Calculated properties

compound, space group, theory, result
MnInTaO6, P42nm, r2SCAN+U, AFM ordering temperature (T_N) 24 K; mean-field transition temperature T_MF 31 K; paramagnetic Curie temperature θ_p 8.8 K; bandwidth of the spin-wave dispersion 7.4 meV; fastest spin-wave speed 1.5 km s⁻¹
KLiFeCl4, P21, r2SCAN+U+rVV10, AFM ordering temperature (T_N) 36 K; mean-field transition temperature T_MF 70 K; paramagnetic Curie temperature θ_p -75 K; bandwidth of the spin-wave dispersion 9.2 meV; fastest spin-wave speed 4.1 km s⁻¹; minimum magnon velocity v_min 1.2 km s⁻¹
KVCl₂F, #123, r2SCAN+U, AFM ordering temperature (T_N) 110 K; mean-field transition temperature T_MF 152 K; paramagnetic Curie temperature θ_p -155 K; bandwidth of the spin-wave dispersion 26 meV; fastest spin-wave speed 11 km s⁻¹
TaVO4, Cmmm, r2SCAN+U, AFM ordering temperature (T_N) 50 K; mean-field transition temperature T_MF 76 K; paramagnetic Curie temperature θ_p 30 K; bandwidth of the spin-wave dispersion 32 meV; fastest spin-wave speed 5.9 km s⁻¹; minimum magnon velocity v_min 2.0 km s⁻¹